r²SCAN gives Hg₃Yb (space group P6₃/mmc, no. 194) an imaginary part of the dielectric constant due to interband transitions at 3 eV of 6.9 and an imaginary part of the dielectric constant due to interband transitions at 5 eV of 3.3. r²SCAN gives CaCu5-type Fe₅Gd (space group P6/mmm, no. 191) an imaginary part of the dielectric constant due to interband transitions at 3 eV of 15 and an imaginary part of the dielectric constant due to interband transitions at 5 eV of 8.0. r²SCAN gives AuPt₂Cr (space group P4/mmm, no. 123) an imaginary part of the dielectric constant due to interband transitions at 3 eV of 15 and an imaginary part of the dielectric constant due to interband transitions at 5 eV of 6.9. r²SCAN predicts that Ca3In2Ga (space group P-3m1) has an imaginary part of the dielectric constant due to interband transitions at 3 eV of 8.6 and an imaginary part of the dielectric constant due to interband transitions at 5 eV of 5.0. r²SCAN gives Sn₄Cu₃MgBa₂ (space group P4̄m2, no. 115) an imaginary part of the dielectric constant due to interband transitions at 0.5 eV of 52, an imaginary part of the dielectric constant due to interband transitions at 0.75 eV of 28, an imaginary part of the dielectric constant due to interband transitions at 1 eV of 20, an imaginary part of the dielectric constant due to interband transitions at 1.25 eV of 15, an imaginary part of the dielectric constant due to interband transitions at 1.5 eV of 14 and an imaginary part of the dielectric constant due to interband transitions at 2 eV of 9.0. r²SCAN gives Zn₂Pd₉Hf (space group P4/mmm, no. 123) an imaginary part of the dielectric constant due to interband transitions at 0.5 eV of 77, an imaginary part of the dielectric constant due to interband transitions at 0.75 eV of 47, an imaginary part of the dielectric constant due to interband transitions at 1 eV of 26, an imaginary part of the dielectric constant due to interband transitions at 1.25 eV of 19, an imaginary part of the dielectric constant due to interband transitions at 1.5 eV of 17 and an imaginary part of the dielectric constant due to interband transitions at 2 eV of 26. r²SCAN predicts that AuNiLa₂N (space group P4/mmm, no. 123) has an imaginary part of the dielectric constant due to interband transitions at 0.5 eV of 39, an imaginary part of the dielectric constant due to interband transitions at 0.75 eV of 23, an imaginary part of the dielectric constant due to interband transitions at 1 eV of 20, an imaginary part of the dielectric constant due to interband transitions at 1.25 eV of 17, an imaginary part of the dielectric constant due to interband transitions at 1.5 eV of 13 and an imaginary part of the dielectric constant due to interband transitions at 2 eV of 15. r²SCAN predicts that IrRuCaC₂ (space group I4̄m2, no. 119) has an imaginary part of the dielectric constant due to interband transitions at 0.5 eV of 12, an imaginary part of the dielectric constant due to interband transitions at 0.75 eV of 11, an imaginary part of the dielectric constant due to interband transitions at 1 eV of 12, an imaginary part of the dielectric constant due to interband transitions at 1.25 eV of 11, an imaginary part of the dielectric constant due to interband transitions at 1.5 eV of 9.7 and an imaginary part of the dielectric constant due to interband transitions at 2 eV of 13. r²SCAN gives PdBaGeSi₂ (space group I4mm, no. 107) an imaginary part of the dielectric constant due to interband transitions at 3 eV of 16 and an imaginary part of the dielectric constant due to interband transitions at 5 eV of 7.6. r²SCAN predicts that Rh₃ZrSc₂Ge₃ (space group Amm2, no. 38) has an imaginary part of the dielectric constant due to interband transitions at 3 eV of 17 and an imaginary part of the dielectric constant due to interband transitions at 5 eV of 8.8. r²SCAN gives TbAl4 (space group Imma) an imaginary part of the dielectric constant due to interband transitions at 3 eV of 21 and an imaginary part of the dielectric constant due to interband transitions at 5 eV of 6.5. r²SCAN predicts that L10 ZnPd (space group P4/mmm, no. 123) has an imaginary part of the dielectric constant due to interband transitions at 0.5 eV of 13, an imaginary part of the dielectric constant due to interband transitions at 0.75 eV of 11, an imaginary part of the dielectric constant due to interband transitions at 1 eV of 13, an imaginary part of the dielectric constant due to interband transitions at 1.25 eV of 12, an imaginary part of the dielectric constant due to interband transitions at 1.5 eV of 10 and an imaginary part of the dielectric constant due to interband transitions at 2 eV of 9.4.